Ti4AlSn [P-6m2] / r2SCAN / cell volume 104.2 Å³ / number of atoms in the cell 6
orthorhombic KO4PSr [#62] / r2SCAN / cell volume 392.6 Å³ / number of atoms in the cell 28
Sn6C5Ge [P3m1] / PET-OMat-S (machine-learned potential) / cell volume 218.0 Å³ / number of atoms in the cell 12 / volume per atom 18.17 Å³
tetragonal Ga3NbZr4 [#139] / PBEsol / cell volume (16 atoms) 297.1 Å³
UO3 [P-3m1] / r²SCAN+rVV10 / cell volume 109.8 Å³ / number of formula units Z 2
trigonal Ag2BaSb2Sr [#164] / r2SCAN / cell volume 180.9 Å³ / number of formula units Z 1
AuS3O9F3 [P21/c] / HSE06+D3 / cell volume (64 atoms) 944.6 Å³
orthorhombic AlCr2La2N5 [#65] / r2SCAN / cell volume (Z = 2) 279.6 Å³
tetragonal Cd2NiTiZn4 [#123] / MACE-MPA-0 (machine-learned potential) (remark: doubtful: it relaxed to a cell whose proportions differ from the given one's by over 8%) / cell volume (8 atoms) 127.1 Å³ / volume per atom 15.89 Å³
Heusler Ag2DyIn / r2SCAN / cell volume 333.4 Å³ / number of atoms in the cell 16
trigonal Al2Co2Si [#164] / HSE06 / cell volume (5 atoms) 62.46 Å³
monoclinic CSi5 [#12] / LDA / cell volume (Z = 4) 389.3 Å³ / volume per atom 16.22 Å³
monoclinic Ge3Si2Sn [#9] / PBE / cell volume (24 atoms) 580.9 Å³
monoclinic Ag3AuBa3In2 [#8] / PET-OMat-S (machine-learned potential) / cell volume 559.8 Å³ / number of formula units Z 2
triclinic GeNa4O4 [#2] / r2SCAN / cell volume (Z = 2) 241.7 Å³ / volume per atom 13.43 Å³
orthorhombic Ge2O8SiZr [#65] / PBEsol / cell volume (Z = 2) 235.2 Å³ / volume per atom 9.799 Å³
orthorhombic AsBiCa2Cu2 [#38] / r2SCAN / cell volume (12 atoms) 268.9 Å³
PbSc2S4 [Pnma] / r2SCAN / cell volume 607.3 Å³ / number of atoms in the cell 28
monoclinic CuGaHg2STe3 [#8] / r²SCAN+SOC / cell volume (Z = 2) 457.3 Å³ / volume per atom 28.58 Å³
rhombohedral AgBiCl6K2 [#146] / r²SCAN+rVV10 / cell volume (hexagonal axes) 861.9 Å³ / number of atoms in the cell 30
orthorhombic Mo2Si3Ti [#38] / SevenNet-l3i5 (machine-learned potential) / cell volume 170.5 Å³ / number of formula units Z 2 / volume per atom 14.21 Å³
W7Ta [Pm-3] / r2SCAN / cell volume (Z = 1) 131.2 Å³
EuBi3 [Pm-3m] / r2SCAN / cell volume (Z = 1) 124.8 Å³ / volume per atom 31.21 Å³
rhombohedral FeNi6 [#148] / r2SCAN / cell volume (hexagonal axes, Z = 3) 224.5 Å³ / volume per atom 10.69 Å³